Compound	Symmetry	Functional	Remark	Result
YBC	#12	DFT-r2SCAN	-	net magnetic moment 0.00 μB/formula unit
MnPd3N	#221	DFT-r2SCAN	the magnetic order is undecided	total spin moment per formula unit 0.00 μB
KCo2Mg9	#191	LAK	another spin order may be lower	total magnetic moment per formula unit 2.78 μB
LiCaSb	P-62m	DFT-r2SCAN	-	net moment 0.00 μB/formula unit
Na3AsF6	Aem2	DFT-r2SCAN	-	net moment per formula unit 0.00 μB
BaSi5PN9	Cm	DFT-r2SCAN	-	total magnetic moment per formula unit 0.00 μB
CsCeF4	Pnma	r2SCAN+U	-	total spin moment 1.00 μB per formula unit
Zr2TeO7	#14	DFT-r2SCAN	-	total magnetic moment 0.00 μB/formula unit
BaMgCo4P4	#123	r2SCAN+rVV10	the magnetic order is undecided	net magnetic moment 0.00 μB per formula unit
hexagonal Laves phase Mn2Co3Ge	P63/mmc	r2SCAN+rVV10	-	magnetic moment 12.88 μB per formula unit
MnFe2Co2	C2/m	DFT-PBEsol	doubtful; another spin order may be lower	net magnetic moment 4.66 μB per formula unit
cubic LaCoO3	Pm-3m	DFT-r2SCAN	-	magnetic moment 0.00 μB/formula unit